DFT results

At the r2SCAN+SOC level, Ge2S3 [Pnma, no. 62] (remark: The undoped crystal's own electrons and holes change the coefficient by 10 μV/K or more up to 10¹⁹ per cm³ at 600 K and up to 10¹⁹ at 900 K, and the second set's often at heavier doping and lower temperature too. Those values, of which some even have their sign reversed, hang on the gap, and on giving electrons and holes the same relaxation time. r2SCAN usually makes a gap too narrow. HSE06 gives these bands a gap of 0.99 eV) shows a σ_c/τ (undoped, 300 K) of 7.9e-05 ×10¹⁸ per Ω m s, a σ_c/τ (undoped, 600 K) of 0.041 ×10¹⁸ per Ω m s and a σ_c/τ (undoped, 900 K) of 0.38 ×10¹⁸ per Ω m s.

According to r2SCAN+rVV10, Cs2Ga2As2O [C2/m, no. 12] has a per-axis rms displacement of Cs atoms from equilibrium at 298 K of 0.129 Å, a per-axis rms displacement of Ga atoms from equilibrium at 298 K of 0.097 Å, a per-axis rms displacement of As atoms from equilibrium at 298 K of 0.099 Å and a per-axis rms displacement of O atoms from equilibrium at 298 K of 0.135 Å.

At the r2SCAN+rVV10 level, Sc7CBr12 [R3, no. 146] shows an elastic constant C15 of -0.1 GPa.

At the r2SCAN+rVV10 with HSE06 band edges level, the point defect H_i in K3NbSe4 [Pnma, no. 62] shows a ZPL position for hole capture by a center of charge -1 of 1.42 eV, a Franck–Condon shift for hole capture at charge -1 of 0.66 eV, a vertical emission energy for radiative hole capture by the -1 state of 0.77 eV and a FWHM at room temperature of the luminescence from hole capture by a centre of charge -1 of 0.46 eV.